Simulation summary

| Compound | Space group | System | Method | Remark | Result |
|---|---|---|---|---|---|
| CdAl3Sb4 | I-42m, #121 | (103) surface plane | r2SCAN | - | γ_surf 0.5 J/m^2 |
| CaAuP | P6_3/mmc, #194 | - | r2SCAN | - | real part of the dielectric function at 633 nm 20; imaginary part of the relative permittivity at 633 nm 17 |
| Ra2Al2O5 | Ima2, #46 | - | r2SCAN | - | electron effective mass 0.37 m_e |
| MgCd3(SeO3)4 | P-1 | - | r2SCAN | - | conduction-band effective mass at 15° from [10−1] 1.1 m_e; conduction-band effective mass at 11° from [101] 2.0 m_e; effective mass of electrons (15° from the normal to the a–c plane) 4.3 m_e |
| Ba2MgAs2 | Ibam | - | r²SCAN+rVV10 and r²SCAN | - | electron Fröhlich coupling constant 1.18; stabilisation energy of the electron polaron 25 meV; electron effective mass including polaronic renormalisation 0.46 m_e; hole–LO-phonon Fröhlich coupling αh 1.21; binding energy E_pol of a hole polaron 25 meV; polaron mass for holes 0.50 m_e |
| Sc3VRu4 | P4/mmm, #123 | tantalum dopant on a scandium site (Ta_Sc) (14-fold site), 1 in 12 | rev-vdW-DF2 | doubtful: it includes the strain energy of another functional's geometry | energy of substitution -0.3 eV |
| Sc4MgNi5 | P4/mmm | - | r2SCAN | - | bare intraband plasma frequency ħω_p 5.51 eV; smallest eigenvalue of the unscreened plasma frequency tensor 5.08 eV; lowest plasmon energy ħω_pl 13.28 eV; plasmonic quality factor −ε1/ε2 at 633 nm 0.30; solar absorptance αs (opaque) 39 %; visible light transmittance of a 10 nm film 46 % |
| Cu2MgSnTe4 | I-42m, #121 | nickel dopant on a tin site (Ni_Sn) | DD-RSH-CAM | - | (−1/−2) defect level above the top of the valence band 0.54 eV; (−1/−2) defect level below the bottom of the conduction band 0.63 eV |
| Pnnm InS(010)/Pnma LaScO3(111) | - | - | r²SCAN+rVV10 | - | ideal work of separation 1.18 J/m^2; shortest nearest-neighbor distance across the interface 2.07 Å; dipole potential step across the interface 2.82 eV |
| CO2-III | Cmce | +0.75% biaxial strain in the (010) plane | PBEsol+D3 | - | strain energy 0.095 meV atom⁻¹; mean in-plane normal stress in the tension-positive convention 0.152 GPa |
| Pt6InTe10 | P6_3/mmc, #194 | no spin | r²SCAN+rVV10 | - | enthalpy of formation -0.4 eV per atom |
| WCrMnGa | F-43m, #216 | - | r²SCAN + SOC | - | orbital magnetic moment of tungsten with spins along the a axis -0.045 μ_B; orbital magnetic moment of chromium with spins along the a axis -0.004 μ_B; orbital magnetic moment of manganese with spins along the a axis 0.039 μ_B; orbital magnetic moment of gallium with spins along the a axis 0.004 μ_B |
| Sc3WO | Pm-3m, #221 | - | SCAN+rVV10 | - | N(E) within ~0.2 eV of EF 0.485 states/eV per atom |
| CsAgMn2I8 | R-3, #148 | - | r²SCAN+U+rVV10 | - | avg. Bader charge (Cs) 0.84 e; avg. Bader charge (Ag) 0.46 e; avg. Bader charge (Mn) 1.14 e; avg. Bader charge (I) -0.45 e |
| Tl3PoF | Pm-3m | - | LDA | - | enthalpy of formation -0.9 eV per atom |
| Ga2AlNP2 | I-4m2, #119 | -3% uniaxial strain along [001] | r2SCAN | - | lattice parameter along the a axis 3.685 Å; cell length c 14.90 Å; density 3.979 g cm⁻³; mean nearest-neighbour (NN) spacing 2.189 Å; shortest bond length from P to its first coordination sphere 2.305 Å; distance from P to its farthest first-shell neighbor 2.309 Å |
| Y3Mg2Pd2 | Cmmm, #65 | - | r2SCAN | - | mean Bader atomic volume of yttrium 20.6 Å³; mean Bader atomic volume of magnesium 26.0 Å³; mean Bader atomic volume of palladium 28.7 Å³ |
| YAu3In | Pmmn | - | r2SCAN | - | hyperbolic spectral bandwidth Δ(ħω) 0.00 eV; interband ε2 averaged over 800–2500 nm 55 |
| Ta3VRu4 | Pmmm, #47 | - | r2SCAN | - | total magnetic moment per atom 0.0 Bohr magnetons per atom |
| CaRhSn2 | Cmcm, #63 | - | PBEsol + SOC | - | λep 0.28; share of the total EPC constant due to the three lowest-frequency phonon branches 24 %; SC transition temperature (Tc) 0.00 K; anisotropic superconducting transition temperature 0.00 K; Sommerfeld constant γ including the electron-phonon factor (1 + λ) 4.5 mJ/(K² mol of formula units); total density of states at EF (spin up + spin down) 0.38 per eV per atom |
| Ta5CrFe4 | P4/mmm, #123 | - | r2SCAN | - | shortest Ta–Fe distance 2.64 Å; shortest Ta–Cr distance 2.65 Å |
| InGa2BSb3P | Cm | - | PBEsol | - | frequency of the lowest Γ-point optical mode (negative values denote imaginary frequencies) 28.47 cm^-1 |
| LiAc4Ti3O12 | P-1, #2 | - | r²SCAN+U | - | ΔE to next VB (same spin) 2.50 eV |
| Y5As4S | I4/m | - | r2SCAN | - | principal EFG component Vzz at the As site -0.80 ×10²¹ V/m²; arsenic electric field gradient (EFG) asymmetry parameter 0.36; absolute value of eQV_zz/h at the arsenic nucleus 6.00 MHz; frequency of the uppermost As NQR line 3.06 MHz; principal EFG component Vzz at the S site 0.11 ×10²¹ V/m²; sulfur electric field gradient (EFG) asymmetry parameter 0.00 |